{"compound": "melt-quenched amorphous Si42.86N57.14", "system": "Hf on the Si site, avg. over sites", "method": "hybrid DFT (HSE06)", "remark": "this method missed its lab check in oxides; a learned potential made the glass; only 2 of 6 sites gave a value", "vertical transition level (-1 → 0) relative to the valence band maximum [eV]": 2.01, "EC − Et, vertical transition -1 → 0 [eV]": 2.04}
{"compound": "melt-quenched amorphous Al28.57Mg14.29O57.14", "system": "N interstitial defect, avg. over sites", "method": "hybrid DFT (HSE06)", "remark": "this method missed its lab check; a learned potential made the glass", "vertical transition level (+1 → 0) relative to the valence band maximum [eV]": 4.50, "EC − Et, vertical transition +1 → 0 [eV]": 0.64, "vertical transition level (0 → +1) relative to the valence band maximum [eV]": 0.01, "EC − Et, vertical transition 0 → +1 [eV]": 5.14, "vertical transition level (-1 → 0) relative to the valence band maximum [eV]": 0.39, "EC − Et, vertical transition -1 → 0 [eV]": 4.82}
{"compound": "melt-quenched amorphous Sc40O60", "system": "Si on the Sc site, avg. over sites", "method": "hybrid DFT (HSE06)", "remark": "this method missed its lab check; a learned potential made the glass", "vertical transition level (-1 → 0) relative to the valence band maximum [eV]": 2.10, "EC − Et, vertical transition -1 → 0 [eV]": 3.39}
{"compound": "amorphous Y2O3", "system": "interstitial O, mean over sites", "method": "hybrid DFT (HSE06)", "remark": "this method missed its lab check; a learned potential made the glass; only 2 of 6 sites gave a value", "vertical transition level (-2 → -1) relative to the valence band maximum [eV]": 0.05, "EC − Et, vertical transition -2 → -1 [eV]": 5.03}
{"compound": "melt-quenched amorphous Hf16.67Si16.67O66.67", "system": "In on the Si site, avg. over sites", "method": "hybrid DFT (HSE06)", "remark": "this method missed its lab check; a learned potential made the glass; only 2 of 6 sites gave a value", "vertical transition level (-1 → 0) relative to the valence band maximum [eV]": 0.26, "EC − Et, vertical transition -1 → 0 [eV]": 5.71, "vertical transition level (-1 → -2) relative to the valence band maximum [eV]": 5.73, "EC − Et, vertical transition -1 → -2 [eV]": 0.25}
{"compound": "amorphous GeO2", "system": "Co on Ge's site, mean over sites", "method": "hybrid DFT (HSE06)", "remark": "this method missed its lab check; a learned potential made the glass", "vertical transition level (-2 → -1) relative to the valence band maximum [eV]": 3.48, "EC − Et, vertical transition -2 → -1 [eV]": 1.75}
{"compound": "amorphous ZrO2", "system": "Cd on Zr's site, mean over sites", "method": "hybrid DFT (HSE06)", "remark": "this method missed its lab check; a learned potential made the glass; only 1 of 6 sites gave a value", "vertical transition level (-1 → 0) relative to the valence band maximum [eV]": 0.08, "EC − Et, vertical transition -1 → 0 [eV]": 5.20}
{"compound": "melt-quenched amorphous Al40O60", "system": "Au interstitial defect, avg. over sites", "method": "hybrid DFT (HSE06)", "remark": "this method missed its lab check; a learned potential made the glass", "vertical transition level (+3 → +2) relative to the valence band maximum [eV]": 2.71, "EC − Et, vertical transition +3 → +2 [eV]": 2.75, "vertical transition level (+2 → +1) relative to the valence band maximum [eV]": 3.10, "EC − Et, vertical transition +2 → +1 [eV]": 2.36, "vertical transition level (0 → +1) relative to the valence band maximum [eV]": 1.61, "EC − Et, vertical transition 0 → +1 [eV]": 3.85}
{"compound": "melt-quenched amorphous Ta28.57O71.43", "system": "Os on the Ta site, avg. over sites", "method": "hybrid DFT (HSE06)", "remark": "this method missed its lab check; a learned potential made the glass", "vertical transition level (-3 → -2) relative to the valence band maximum [eV]": 3.61, "EC − Et, vertical transition -3 → -2 [eV]": 1.28}
{"compound": "melt-quenched amorphous Al25Hf12.5O62.5", "system": "vanadium on the Hf site, avg. over sites", "method": "hybrid DFT (HSE06)", "remark": "this method missed its lab check; a learned potential made the glass; often inside a band", "vertical transition level (-1 → -2) relative to the valence band maximum [eV]": 6.06, "EC − Et, vertical transition -1 → -2 [eV]": -0.33}
{"compound": "melt-quenched amorphous Si33.33O66.67", "system": "S on the Si site, avg. over sites", "method": "hybrid DFT (HSE06)", "remark": "this method missed its lab check; a learned potential made the glass; HSE06 spreads holes too much in silica; only 1 of 6 sites gave a value", "vertical transition level (+2 → +1) relative to the valence band maximum [eV]": 6.07, "EC − Et, vertical transition +2 → +1 [eV]": 1.41, "vertical transition level (0 → -1) relative to the valence band maximum [eV]": 8.20, "EC − Et, vertical transition 0 → -1 [eV]": -0.69}
{"compound": "melt-quenched amorphous Al50N50", "system": "Sn on the Al site, avg. over sites", "method": "hybrid DFT (HSE06)", "remark": "this method missed its lab check in oxides; a learned potential made the glass; only 3 of 6 sites gave a value", "vertical transition level (+1 → 0) relative to the valence band maximum [eV]": 3.31, "EC − Et, vertical transition +1 → 0 [eV]": 0.25}
{"compound": "melt-quenched amorphous Ti33.33O66.67", "system": "Lu on the Ti site, avg. over sites", "method": "hybrid DFT (HSE06)", "remark": "this method missed its lab check; a learned potential made the glass", "vertical transition level (0 → -1) relative to the valence band maximum [eV]": 2.66, "EC − Et, vertical transition 0 → -1 [eV]": 1.58}
{"compound": "melt-quenched amorphous La18.18Si18.18O63.64", "system": "Nb on the La site, avg. over sites", "method": "hybrid DFT (HSE06)", "remark": "this method missed its lab check; a learned potential made the glass", "vertical transition level (0 → +1) relative to the valence band maximum [eV]": 2.60, "EC − Et, vertical transition 0 → +1 [eV]": 3.23, "vertical transition level (-1 → 0) relative to the valence band maximum [eV]": 3.46, "EC − Et, vertical transition -1 → 0 [eV]": 2.37}
{"compound": "amorphous Zr2Al2O7", "system": "Mn on Zr's site, mean over sites", "method": "hybrid DFT (HSE06)", "remark": "this method missed its lab check; a learned potential made the glass; often inside a band", "vertical transition level (-1 → 0) relative to the valence band maximum [eV]": 0.18, "EC − Et, vertical transition -1 → 0 [eV]": 5.04}
{"compound": "melt-quenched amorphous Hf18.18Si18.18N18.18O45.45", "system": "Pb on the Hf site, avg. over sites", "method": "hybrid DFT (HSE06)", "remark": "this method missed its lab check in oxides; a learned potential made the glass; only 1 of 6 sites gave a value", "vertical transition level (+1 → 0) relative to the valence band maximum [eV]": 1.67, "EC − Et, vertical transition +1 → 0 [eV]": 2.64}
{"compound": "melt-quenched amorphous Zr16.67Si16.67O66.67", "system": "Bi on the Zr site, avg. over sites", "method": "hybrid DFT (HSE06)", "remark": "this method missed its lab check; a learned potential made the glass", "vertical transition level (+1 → 0) relative to the valence band maximum [eV]": 3.19, "EC − Et, vertical transition +1 → 0 [eV]": 2.39, "vertical transition level (0 → +1) relative to the valence band maximum [eV]": 0.12, "EC − Et, vertical transition 0 → +1 [eV]": 5.46, "vertical transition level (0 → -1) relative to the valence band maximum [eV]": 2.66, "EC − Et, vertical transition 0 → -1 [eV]": 2.92}